Computed values

Formula  Symmetry  Method  Remark  Result
Fe₂PdPt  I4/mmm, No. 139  DFT-PBEsol  -  cell volume V (8 atoms) 106.2 Å³; volume per atom 13.28 Å³
Cu₂HgIn₂S₅  C222₁, No. 20  DFT-HSE06  -  cell volume 894.8 Å³; number of formula units Z 4; volume per atom 22.37 Å³
Ba₂MoO₅  P1, No. 1  DFT-HSE06  -  conventional cell volume (Z = 4) 627.8 Å³
I₄LiY  P1̄, No. 2  HSE06+D3  -  volume of the unit cell 922.3 Å³; number of atoms in the cell 24
Mo₃O₂₂V₄W  P1, No. 1  DFT-r2SCAN  -  unit cell volume 429.3 Å³; number of formula units Z 1
inverse perovskite OPbSr₃  -  DFT-r2SCAN  -  unit cell volume (Z = 1) 137.9 Å³
FeNpO₆Pb  P3̄1c, No. 163  r2SCAN+U  -  unit cell volume (Z = 2) 266.8 Å³; volume per atom 14.82 Å³
B₂OTi₃  C2/c, No. 15  DFT-r2SCAN  -  cell volume V (24 atoms) 258.0 Å³; volume per atom 10.75 Å³
beta-AsLi₃O₄  -  MACE-MPA-0+D3(BJ) (machine-learned potential)  -  unit-cell volume (Z = 2) 169.6 Å³
TiWAl6  C2/m  EAM (force field)  doubtful: it relaxed to a cell whose proportions differ from the given one's by over 8%  unit cell volume (Z = 2) 269.2 Å³
O₃SbTl₃  P3̄m1, No. 164  r2SCAN+rVV10  -  volume of the conventional unit cell (14 atoms) 327.5 Å³; volume per atom 23.39 Å³
I₂KTl  P3̄m1, No. 164  RPBE  -  volume of the unit cell (4 atoms) 203.7 Å³; volume per atom 50.93 Å³
C₄H₁₂Br₄PtS₂  P2₁/c, No. 14  r2SCAN+rVV10  -  volume of the conventional unit cell 621.9 Å³; number of atoms in the cell 46
Sr2MgPd4Si3  P-4m2  DFT-r2SCAN  -  unit cell volume 191.5 Å³; number of formula units Z 1; volume per atom 19.15 Å³
AsGaSe  Pm, No. 6  DFT-r2SCAN  -  cell volume V 156.5 Å³; number of atoms in the cell 6; volume per atom 26.08 Å³
MgPt₂SrZr  I4̄m2, No. 119  BEEF-vdW  -  unit cell volume (10 atoms) 234.2 Å³